First-principles data

1. hexagonal Mo1 N2 Ta1 (P-6m2): PBEsol+DMFT electronic heat capacity coefficient γ 3.824 mJ/(mol K²)
2. monoclinic Al2 Nb1 Ta2 W3 (Pm): PBEsol+DMFT electronic heat capacity coefficient γ 18.392 mJ/(mol K²)
3. RuIr2Co2 (R-3m), (0001) surface, 10.5 Å film: PBEsol+DMFT electronic heat capacity coefficient γ 47.005 mJ/(mol K²)
4. B20 RhSn, at 4.5 GPa: PBEsol+DMFT electronic heat capacity coefficient γ 1.336 mJ/(mol K²)
5. MoPAs (C2/m): PBEsol+DMFT electronic heat capacity coefficient γ 1.860 mJ/(mol K²)
6. tetragonal La1 Pd1 Rh1 Si2 (I-4m2): PBEsol+DMFT electronic heat capacity coefficient γ 7.785 mJ/(mol K²)
7. cubic Ni3 S4 Sn1 (P-43m): PBEsol+DMFT electronic heat capacity coefficient γ 33.504 mJ/(mol K²)
8. tetragonal gadolinium copper oxide(1 0 0) surface (Gd2CuO4) (I4/mmm), 3.9 Å film: PBEsol+DMFT electronic heat capacity coefficient γ 2.961 mJ/(mol K²)
9. trigonal Au1 Bi3 Co1 Cu1 (P-3m1): PBEsol+DMFT electronic heat capacity coefficient γ 10.764 mJ/(mol K²)
10. tetragonal Cu1 Ir8(1 1 0) surface (I4/mmm), 11.4 Å film: PBEsol+DMFT electronic heat capacity coefficient γ 26.802 mJ/(mol K²)
11. tetragonal Co8 Pt1 (I4/mmm): PBEsol+DMFT electronic heat capacity coefficient γ 113.40 mJ/(mol K²)
12. trigonal Mo1 P4 Ta1 W2 (P3m1): PBEsol+DMFT electronic heat capacity coefficient γ 8.688 mJ/(mol K²)
13. tetragonal Cu1 Fe1 Ga2 (P4/mmm), +1.2% uniaxial strain along [001]: PBEsol+DMFT electronic heat capacity coefficient γ 28.348 mJ/(mol K²)
14. NbS2 (P63mc): PBEsol+DMFT electronic heat capacity coefficient γ 5.187 mJ/(mol K²) [experimental value: NbS2 (phase not stated): Sommerfeld coefficient = 10.71 mJ/(mol K²)]
15. epsilon-titanium(II) oxide (TiO), -1.5% biaxial strain in the (0001) plane: PBEsol+DMFT electronic heat capacity coefficient γ 0.420 mJ/(mol K²)
16. Zr6TiVN2 (Cm): PBEsol+DMFT electronic heat capacity coefficient γ 30.28 mJ/(mol K²)
17. orthorhombic Al3 Cu1 Pt1 Ru1 (Pmm2): PBEsol+DMFT electronic heat capacity coefficient γ 19.962 mJ/(mol K²)
18. tetragonal C1 Fe1 La1 N1 (P4/nmm), at 5 GPa: PBEsol+DMFT electronic heat capacity coefficient γ 4.504 mJ/(mol K²)
19. tetragonal Co2 Ge2 Pd1 (P4/mbm): PBEsol+DMFT electronic heat capacity coefficient γ 10.170 mJ/(mol K²)
20. tetragonal manganese monoboride (MnB) (I4<sub>1</sub>/amd): PBEsol+DMFT electronic heat capacity coefficient γ 23.56 mJ/(mol K²) [experimental value: MnB (Pnma): Sommerfeld coefficient = 5.48 mJ/(mol K²)]
21. rhombohedral Ni2 Ru3 (R-3m), on the lattice of Co3Ni2: PBEsol+DMFT electronic heat capacity coefficient γ 21.570 mJ/(mol K²)
22. trigonal O6 Ru2 Si1 (P-31m): PBEsol+DMFT electronic heat capacity coefficient γ 30.168 mJ/(mol K²)
23. rhombohedral Au2 Ni1 Sn4 (R-3m), on the lattice of PdAu2Sn4: PBEsol+DMFT electronic heat capacity coefficient γ 8.428 mJ/(mol K²)
24. Zr3NiO (Cmcm), +2% biaxial strain in the (001) plane, other dimensions held: PBEsol+DMFT electronic heat capacity coefficient γ 9.370 mJ/(mol K²)